formula & symmetry & theory & result \\
\hline
CuAlSiSe4 & I-4 & r²SCAN & rms thermal displacement of Se atoms parallel to c at 298 K 0.104 Å; root mean square atomic displacement (Se, ⊥ c, 298 K) 0.098 Å \\
Ga2Ti7O6 & C2/m & r²SCAN & r.m.s. amplitude of vibration of oxygen parallel to the a axis at 298 K 0.066 Å; √⟨u_b²⟩ of O at 298 K 0.068 Å; rms thermal displacement of O atoms parallel to c at 298 K 0.066 Å \\
barium thioaluminate & Cccm & r2SCAN+rVV10 & r.m.s. amplitude of vibration of sulfur parallel to the a axis at 298 K 0.096 Å; √⟨u_b²⟩ of S at 298 K 0.111 Å; rms thermal displacement of S atoms parallel to c at 298 K 0.111 Å \\
TlGdS$_2$ & R-3m & r2SCAN+rVV10 & rms thermal displacement of Tl atoms parallel to c at 298 K 0.161 Å; root mean square atomic displacement (Tl, ⊥ c, 298 K) 0.148 Å; rms thermal displacement of Gd atoms parallel to c at 298 K 0.110 Å; root mean square atomic displacement (Gd, ⊥ c, 298 K) 0.080 Å; rms thermal displacement of S atoms parallel to c at 298 K 0.104 Å; root mean square atomic displacement (S, ⊥ c, 298 K) 0.095 Å \\
K$_2$YbMgBi$_2$ & P-4m2 & r2SCAN+rVV10 & rms thermal displacement of Bi atoms parallel to c at 298 K 0.124 Å; root mean square atomic displacement (Bi, ⊥ c, 298 K) 0.121 Å \\
KMnAs & P4/nmm & r2SCAN+rVV10 & rms thermal displacement of K atoms parallel to c at 298 K 0.124 Å; root mean square atomic displacement (K, ⊥ c, 298 K) 0.126 Å; rms thermal displacement of Mn atoms parallel to c at 298 K 0.104 Å; root mean square atomic displacement (Mn, ⊥ c, 298 K) 0.096 Å; rms thermal displacement of As atoms parallel to c at 298 K 0.102 Å; root mean square atomic displacement (As, ⊥ c, 298 K) 0.093 Å \\
C$_8$H$_8$Cl$_2$N$_4$Zn & Ccce & r2SCAN+rVV10 & r.m.s. amplitude of vibration of chlorine parallel to the a axis at 298 K 0.162 Å; √⟨u_b²⟩ of Cl at 298 K 0.144 Å; rms thermal displacement of Cl atoms parallel to c at 298 K 0.162 Å \\
MgFeIrO$_6$ & P-31c & r2SCAN+U & rms thermal displacement of Mg atoms parallel to c at 298 K 0.088 Å; root mean square atomic displacement (Mg, ⊥ c, 298 K) 0.066 Å; rms thermal displacement of Fe atoms parallel to c at 298 K 0.072 Å; root mean square atomic displacement (Fe, ⊥ c, 298 K) 0.073 Å; rms thermal displacement of Ir atoms parallel to c at 298 K 0.056 Å; root mean square atomic displacement (Ir, ⊥ c, 298 K) 0.051 Å \\
Ca$_2$AlVO$_5$ & Cm & r2SCAN+U & r.m.s. amplitude of vibration of calcium parallel to the a axis at 298 K 0.086 Å; √⟨u_b²⟩ of Ca at 298 K 0.074 Å; rms thermal displacement of Ca atoms parallel to c at 298 K 0.096 Å; r.m.s. amplitude of vibration of aluminum parallel to the a axis at 298 K 0.065 Å; √⟨u_b²⟩ of Al at 298 K 0.059 Å; rms thermal displacement of Al atoms parallel to c at 298 K 0.067 Å \\
barium metasilicate & R-3m & r²SCAN & rms thermal displacement of Ba atoms parallel to c at 298 K 0.074 Å; root mean square atomic displacement (Ba, ⊥ c, 298 K) 0.064 Å; rms thermal displacement of Si atoms parallel to c at 298 K 0.053 Å; root mean square atomic displacement (Si, ⊥ c, 298 K) 0.064 Å; rms thermal displacement of O atoms parallel to c at 298 K 0.067 Å; root mean square atomic displacement (O, ⊥ c, 298 K) 0.073 Å \\
GdRuO$_4$ & C2/c & r²SCAN & r.m.s. amplitude of vibration of gadolinium parallel to the a axis at 298 K 0.065 Å; √⟨u_b²⟩ of Gd at 298 K 0.066 Å; rms thermal displacement of Gd atoms parallel to c at 298 K 0.069 Å; r.m.s. amplitude of vibration of ruthenium parallel to the a axis at 298 K 0.055 Å; √⟨u_b²⟩ of Ru at 298 K 0.058 Å; rms thermal displacement of Ru atoms parallel to c at 298 K 0.051 Å \\
K$_2$MgZr$_2$Se$_6$ & C2/m & r2SCAN+rVV10 & r.m.s. amplitude of vibration of zirconium parallel to the a axis at 298 K 0.102 Å; √⟨u_b²⟩ of Zr at 298 K 0.103 Å; rms thermal displacement of Zr atoms parallel to c at 298 K 0.117 Å; r.m.s. amplitude of vibration of selenium parallel to the a axis at 298 K 0.102 Å; √⟨u_b²⟩ of Se at 298 K 0.100 Å; rms thermal displacement of Se atoms parallel to c at 298 K 0.107 Å \\
Ba$_6$Fe$_8$S$_{15}$ & I4/m & r²SCAN & rms thermal displacement of Ba atoms parallel to c at 298 K 0.123 Å; root mean square atomic displacement (Ba, ⊥ c, 298 K) 0.112 Å; rms thermal displacement of Fe atoms parallel to c at 298 K 0.100 Å; root mean square atomic displacement (Fe, ⊥ c, 298 K) 0.104 Å; rms thermal displacement of S atoms parallel to c at 298 K 0.110 Å; root mean square atomic displacement (S, ⊥ c, 298 K) 0.109 Å \\
BaAl$_2$Se$_4$ & Cccm & r2SCAN+rVV10 & r.m.s. amplitude of vibration of selenium parallel to the a axis at 298 K 0.102 Å; √⟨u_b²⟩ of Se at 298 K 0.115 Å; rms thermal displacement of Se atoms parallel to c at 298 K 0.114 Å \\
Pd$_5$TlAs & P4/mmm & r²SCAN & rms thermal displacement of Pd atoms parallel to c at 298 K 0.082 Å; root mean square atomic displacement (Pd, ⊥ c, 298 K) 0.085 Å; rms thermal displacement of Tl atoms parallel to c at 298 K 0.083 Å; root mean square atomic displacement (Tl, ⊥ c, 298 K) 0.082 Å; rms thermal displacement of As atoms parallel to c at 298 K 0.077 Å; root mean square atomic displacement (As, ⊥ c, 298 K) 0.073 Å \\
LaNi$_2$In & Pmma & r²SCAN & r.m.s. amplitude of vibration of lanthanum parallel to the a axis at 298 K 0.093 Å; √⟨u_b²⟩ of La at 298 K 0.097 Å; rms thermal displacement of La atoms parallel to c at 298 K 0.107 Å; r.m.s. amplitude of vibration of nickel parallel to the a axis at 298 K 0.113 Å; √⟨u_b²⟩ of Ni at 298 K 0.083 Å; rms thermal displacement of Ni atoms parallel to c at 298 K 0.109 Å \\